compound, space group, case, theory, remark, result
"CdGeAs2(110) on AgAlSe2(110), coincidence cell 3", -, -, r2SCAN+rVV10, this method missed its lab check, valence offset (film less substrate) 0.88 eV; conduction offset (film less substrate) -0.77 eV
orthorhombic YMgRh, "Pnma, #62", -, r2SCAN meta-GGA, -, width of hyperbolic range 0.00 eV; mean interband ε2 from 800 to 2500 nm 35
monoclinic MgCdSi, "Pm, #6", -, r2SCAN meta-GGA, -, density 4.30 g/cm³; energy above competing phases 69 meV/atom; cohesive energy 2.52 eV/atom; states at Fermi level 0.15 per eV per atom
Co(0001)–ML GaTe interface, -, -, r2SCAN+rVV10, -, unrelaxed work of separation 1.016 J/m²; spacing 2.458 Å; work function of the contact 5.071 eV; change of vacuum level on adding the sheet -0.973 eV
Ba2Cu2PuS5, C2/m, -, r2SCAN meta-GGA, -, mean electron mass 19.00 m_e
tetragonal ZrVSn, "P4/nmm, #129", -, r2SCAN meta-GGA, -, quadrupole coupling size (V) 1.19 MHz; highest NQR line (V) 0.255 MHz; field gradient Vzz (Sn) -1.84 ×10²¹ V/m²; field gradient's asymmetry (Sn) 0.00
orthorhombic lanthanum fluoride selenide, "Pnma, #62", -, r2SCAN+rVV10, -, gap slope with pressure 18.0 meV/GPa; theoretical gap slope with log volume -1.12 eV; hydrostatic bulk modulus 62.2 GPa
norrishite (K0.5Li0.5MnSi2O6), -, -, r2SCAN + spin-orbit coupling, -, magnetic anisotropy constant 0.86 MJ/m³; magnetic anisotropy energy 0.64 meV per magnetic atom
monoclinic Sc2Fe3Si4, "P21/c, #14", -, r2SCAN meta-GGA, -, largest spin moment within a sphere 1.63 μB
orthorhombic Pd2As, "Cmc21, #36", mobile holes (h⁺), HSE06 + spin-orbit coupling, -, Seebeck coefficient at 300 K (doping 1e+18 per cm³) -6 μV/K; Seebeck coefficient at 300 K (doping 1e+19 per cm³) -6 μV/K; Seebeck coefficient at 300 K (doping 1e+20 per cm³) -6 μV/K; Seebeck coefficient at 300 K (doping 1e+21 per cm³) -4 μV/K
orthorhombic Ta2NbSi, "Ama2, #40", -, optB88-vdW, -, energy of formation -0.2 eV/atom
tetragonal Ca2Eu2In2N, "I41/amd, #141", (101) surface, r2SCAN meta-GGA, -, surface energy 0.8 J/m2
orthorhombic vanadium dioxide, "Pnma, #62", -, r2SCAN+U, -, elastic constant (C44) 53.2 GPa; elastic constant (C55) 42.2 GPa; elastic constant (C66) 21.4 GPa
tetragonal Ta8Co, "I4/mmm, #139", -, r2SCAN meta-GGA, -, net moment 0.0 μB/atom
monoclinic Cs2Cu2PdBr6, "C2/m, #12", -, r2SCAN+rVV10, -, energy of formation -1.0 eV/atom
rhombohedral Sc4CoAu2Ga, "R-3m, #166", -, PET-OMat-S (machine-learned potential), -, shear modulus (Hill average) 30.89 GPa; Young's modulus (Hill average) 83.72 GPa; elastic constant C11 146.8 GPa; elastic constant C12 81.06 GPa; elastic constant C13 63.90 GPa; elastic constant C33 156.3 GPa
In12GaBi3, P4/mmm, -, r2SCAN meta-GGA, -, absorption of a small sphere in water (400 to 700 nm) 6.4 μm²/μm³; absorption of a small sphere in water (700 to 1350 nm) 1.4 μm²/μm³
monoclinic Pd3AgAu4, "C2/m, #12", -, r2SCAN meta-GGA, -, states at Fermi level with spin-orbit coupling 0.34 per eV per atom
tetragonal Ba2Al, "I4/mmm, #139", -, r2SCAN+rVV10, -, states at the Fermi level 0.60 per eV per atom
trigonal Mn2PdI6, "P-31m, #162", -, r2SCAN+U+rVV10, -, distance to the next valence band of its spin 0.00 eV
tetragonal ScCu2, "I4/mmm, #139", -, r2SCAN meta-GGA, -, unscreened plasma energy of free electrons 4.69 eV; least unscreened plasma energy over polarisations 4.11 eV; lowest plasmon 12.83 eV; sunlight absorbed by an opaque piece 49 %; daylight through a 10 nm film 29 %; width of hyperbolic range 0.00 eV
orthorhombic La3RhAg2, "Cmmm, #65", -, r2SCAN meta-GGA, -, resistivity times mean free path along worst axis 19.9 ×10⁻¹⁶ Ω m²
monoclinic Ir3Si5, "P21/c, #14", "(10-1) surface, outermost layer 4 Si, subsurface Ir", r2SCAN meta-GGA, -, tensile surface stress averaged over directions -0.1 N/m
Pt7ZnCu, P312, -, r2SCAN meta-GGA, -, density 18.75 g/cm³; mean distance to the nearest neighbour 2.697 Å; lattice constant a 4.760 Å; lattice constant c 6.745 Å; mean distance from Cu to its 12 nearest neighbours 2.722 Å; mean distance from Zn to its 12 nearest neighbours 2.723 Å